Crystal; Space group; Method; Remark; Result
TbCuW2O8; P-1; r2SCAN; 4f moments left out; net magnetic moment 0.00 μB/formula unit
O7Si2V2; P-31m; r2SCAN+U; -; magnetic moment 0.00 μB/formula unit
Sm2MgGa2; P4/mbm; PBE; 4f moments left out; total spin moment per formula unit 0.00 μB
RuRh2H8 (ruthenium rhodium hydride); P4/mmm; r2SCAN; -; net magnetic moment 0.00 μB per formula unit
LiHgBO3; P3; r2SCAN; -; magnetic moment per formula unit 0.00 μB
Br2Fe2S; C2/m; r2SCAN+rVV10; -; net magnetic moment per f.u. 0.00 μB
Ga2Li4MgO8Sn; P4_3; r2SCAN; -; net magnetic moment per f.u. 0.00 μB
Ni3Bi2S2; C2/m; r2SCAN; -; total spin moment 0.00 μB per formula unit